r²SCAN gives orthorhombic Ca7GeN6 (space group Pbcn) a static dielectric constant of 19.